Within r2SCAN, marcasite-type ruthenium dinitride is found to have a total magnetic moment per atom of 0.00 Bohr magnetons per atom. alpha-VTeO$_4$ (at 300 K) was studied in r²SCAN+U+rVV10, where its median heat-carrier speed in the most thermally conductive direction equals 2.5 km s⁻¹ and its median τ of heat-carrying phonons along the κ$_{max}$ direction equals 13 ps. Hole carriers in Na$_2$Cu$_4$S$_3$ in C2/m, no. 12 was studied in HSE06 + SOC, where its S (600 K, doping 1e+18 cm⁻³) equals 581 uV/K, its S (600 K, doping 1e+19 cm⁻³) equals 384 uV/K, its S (600 K, doping 1e+20 cm⁻³) equals 196 uV/K and its S (600 K, doping 1e+21 cm⁻³) equals 46 uV/K. Within r²SCAN+rVV10, recoil-free γ-ray resonance absorption by antimony-121 in SnSb$_3$Te$_6$ in Cm, no. 8 is found to have a site-averaged isomer shift δ$_{IS}$ (rel. to InSb) of -5.83 mm/s. Ba$_2$Mg$_5$In$_3$ in P-4m2, no. 115 was studied in r2SCAN, where its unscreened intraband plasma energy equals 4.16 eV, its unscreened plasma energy (minimum over polarisation directions) equals 3.09 eV, its lowest plasmon energy ħω_pl equals 10.00 eV, its −Re(ε)/Im(ε) at a wavelength of 633 nm equals 0.20, its solar absorptance of an opaque sample equals 39 % and its visible light transmittance of a 10 nm film equals 25 %. Ca$_2$RuGaN in P4/mmm, no. 123 was studied in r2SCAN, where its CIELAB lightness L* equals 86, its a* coordinate in CIELAB color space equals -1, its b* coordinate in CIELAB colour space equals 0.00 and its CIELAB chroma C* equals 2. Within r2SCAN, MnCu5Au4 in C2/m is found to have a N_3d(E$_F$) of Mn in states/(eV·Mn atom) of 0.30, a N_3d(E$_F$) of Cu in states/(eV·Cu atom) of 0.085 and a N_5d(E$_F$) of Au in states/(eV·Au atom) of 0.088. Within r²SCAN+U, Sr$_2$Fe$_2$(PO$_4$)$_3$F$_2$ in P-1, no. 2 is found to have an average Bader volume of Sr of 17.2 Å^3, an average Bader volume of Fe of 7.3 Å^3, an average Bader volume of P of 2.8 Å^3, an average Bader volume of O of 15.4 Å^3 and an average Bader volume of F of 13.8 Å^3. Interstitial H in ScInF4 in C2/c was studied in r²SCAN with HSE06 band edges, where its (0/−) charge transition level above the VBM equals 2.14 eV and its (0/−) charge transition level below the CBM equals 1.54 eV. Within r2SCAN, recoil-free γ-ray resonance absorption by tin-119 in BaSrSn$_3$ in Cmcm, no. 63 is found to have an average isomer shift relative to CaSnO$_3$ or SnO$_2$ of 2.21 mm/s. An isolated sheet of ordered W$_{0.2}$Mo$_{0.8}$Se$_2$ in Cm, no. 8 (2 layers) was studied in PET-OMat-S+D3(BJ) (machine-learned potential), where its cleavage energy E$_{cl}$ equals 0.56 J m⁻². Ir$_4$CoAl$_5$ in P4/mmm, no. 123 was studied in mBEEF (remark: doubtful: it includes the strain energy of another functional's geometry), where its E$_{form}$ equals -1.03 eV/atom. SrCaGa4 in Imm2 was studied in r2SCAN (remark: metallic, and in good metals electrons carry most of the heat), where its bulk/shear modulus ratio equals 1.36, its longitudinal speed of sound equals 4.48 km s⁻¹, its transverse elastic wave velocity v$_t$ equals 2.73 km s⁻¹, its mean sound velocity v$_m$ equals 3.01 km s⁻¹, its T$_{Debye}$ equals 319 K and its minimum lattice contribution to the thermal conductivity equals 0.70 W m-1 K-1. SiO$_2$-La$_2$O$_3$-SrO glass (molar ratio 75:13.6:11.4) was studied in r2SCAN (remark: a learned potential made the glass), where its DC dielectric constant equals 8.933. Within r2SCAN, NaMnPaN3 in C2/m is found to have a volume of 13.2 Å3/atom. Within r²SCAN+U, RbCoMn2O6 in P-31m is found to have a mass density of 4.13 g/cc and an E$_{compound}$ − E$_{competing}$ phases of -51 meV atom⁻¹. Within r2SCAN, a neutral P vacancy in In3AlN3P in P3m1 (32-atom cell) is found to have an average nearest-neighbor outward relaxation at the defect site of -0.179 Å and a maximum host-atom displacement of 0.273 Å. Within rVV10, IrSi$_2$ in Cmce, no. 64 is found to have a volume of 15.4 Å3/atom. Within r²SCAN+U+rVV10, TiOI in Pmmn, no. 59 is found to have a monolayer electron affinity of 4.71 eV, a M$_{tot}$ (monolayer) of 1 μB per formula unit, a layer thickness z$_{max}$ − z$_{min}$ from atomic coordinates of 5.91 Å, a lattice strain on going from bulk to free-standing monolayer of 0.0 %, a layer-to-layer distance in the crystal of 9.16 Å and a closest atomic contact between neighboring layers of 4.20 Å. Within AM05, CaMgSF$_2$ in P4mm, no. 99 (on the lattice of SrMgSF2) is found to have a calculated direct gap E$_g$,dir of 3.162 eV. Y3InO6 in R-3 was studied in r2SCAN, where its energy above the convex hull equals 9 meV atom⁻¹, its E$_{coh}$ per atom equals 6.54 eV/atom and its mass density equals 5.48 g/cc. Within HSE06, the point defect Na$_{\mathrm{Al}}$ (site 1 of 2) in strontium dialuminate in C2/c, no. 15 (1 in 8) is found to have a ΔE$_{sub}$ of 8.68 eV. Cu$_4$Zn$_4$Al in I4/mmm, no. 139 was studied in r2SCAN, where its ρλ along the worst axis equals 9.01 ×10⁻¹⁶ Ω m². Within HSE06, ordered Mg$_{0.2}$Cd$_{0.8}$O in I4/m, no. 87 is found to have a calculated direct gap E$_g$,dir of 2.610 eV.